Within r²SCAN+rVV10, amorphous C95H5 at 3.084 g/cm³ (remark: a learned potential made the glass; the glass is under strong stress) is found to have a lattice vibrational entropy at 300 K of 0.419 k_B per atom and a zero-point energy (ZPE) of 182 meV atom⁻¹.
LaMg2Ge (lanthanum magnesium germanide) in P4/mmm was studied in DFT-r2SCAN, where its energy above the convex hull equals 184 meV atom⁻¹, its cohesive energy equals 3.16 eV/atom, its N(EF) equals 0.41 per eV per atom, its Sommerfeld constant without mass enhancement equals 3.84 mJ/(mol K²) and its mass per unit volume equals 4.35 g/cm^3.
Within self-consistent phonons (a learned potential corrected by r²SCAN, on DFT's structure as the potential relaxed it when warm), BaBF5 in Pmn2_1 (temperature: 300) is found to have a SCPH phonon entropy Sph(300 K) from an ML potential with an r²SCAN correction of 170.8 J/(mol K), a temperature above which the structure is dynamically stable by SCPH with a machine-learning potential corrected to r2SCAN of 0.0 K and an anharmonicity measure σ^A at 300 K without zero-point motion (SCPH, r2SCAN-corrected potential) of 0.30.
Within DFT-r2SCAN, intermetallic Y2Cu2In in P4/mbm is found to have a S_vib at 50 K of 26.5 J/(mol K), a S_vib at 100 K of 79.5 J/(mol K), a S_vib at 200 K of 154.5 J/(mol K), a S_vib at 298 K of 202.0 J/(mol K), a S_vib at 600 K of 288.0 J/(mol K) and a S_vib at 1000 K of 351.0 J/(mol K).
Ba2Pd4CuGa3 in P-4m2 was studied in DFT-r2SCAN, where its energy above the convex hull equals 74 meV atom⁻¹, its cohesive energy equals 3.89 eV/atom, its N(EF) equals 0.49 per eV per atom, its Sommerfeld constant without mass enhancement equals 11.5 mJ/(mol K²) and its mass per unit volume equals 7.74 g/cm^3.
intermetallic LaRh4Zn8 in I4/mmm was studied in DFT-r2SCAN, where its energy above the convex hull equals 73 meV atom⁻¹, its cohesive energy equals 3.33 eV/atom, its N(EF) equals 0.37 per eV per atom, its Sommerfeld constant without mass enhancement equals 11.4 mJ/(mol K²) and its mass per unit volume equals 8.75 g/cm^3.
Within PBEsol+DMFT, NbCr3Al2C2 (niobium chromium aluminum carbide) in P3m1 is found to have a Sommerfeld parameter γ of 17.832 mJ/(mol K²).
intermetallic BaCu4Zn9 in I4/mcm was studied in DFT-r2SCAN, where its energy above the convex hull equals 0.0 meV atom⁻¹, its cohesive energy equals 2.39 eV/atom, its N(EF) equals 0.42 per eV per atom, its Sommerfeld constant without mass enhancement equals 13.9 mJ/(mol K²) and its mass per unit volume equals 7.52 g/cm^3.
Within r²SCAN+rVV10, CuK5PoO2 in P4/mmm is found to have an isochoric molar heat capacity at 50 K of 90.9 J/(mol K), an isochoric molar heat capacity at 100 K of 156.6 J/(mol K), an isochoric molar heat capacity at 200 K of 195.3 J/(mol K), an isochoric molar heat capacity at 298 K of 207.9 J/(mol K), an isochoric molar heat capacity at 600 K of 219.6 J/(mol K) and an isochoric molar heat capacity at 1000 K of 222.3 J/(mol K).
Within DFT-r2SCAN, RbFeIrAs2 (rubidium iron iridium arsenide) in I-4m2 is found to have an energy above the convex hull of 41 meV atom⁻¹, a cohesive energy of 4.09 eV/atom, a N(EF) of 0.12 per eV per atom, a Sommerfeld constant without mass enhancement of 1.40 mJ/(mol K²), a mass per unit volume of 7.15 g/cm^3 and a formation enthalpy with spin-orbit coupling of -0.422 eV/atom.
NaAuO2 in Cmcm was studied in DFT-r2SCAN, where its isochoric molar heat capacity at 50 K equals 20.8 J/(mol K), its isochoric molar heat capacity at 100 K equals 43.6 J/(mol K), its isochoric molar heat capacity at 200 K equals 68.0 J/(mol K), its isochoric molar heat capacity at 298 K equals 81.2 J/(mol K), its isochoric molar heat capacity at 600 K equals 94.0 J/(mol K) and its isochoric molar heat capacity at 1000 K equals 97.6 J/(mol K).
Within PBEsol+DMFT, intermetallic Co2Cu2Al in R-3m is found to have a Sommerfeld parameter γ of 14.090 mJ/(mol K²).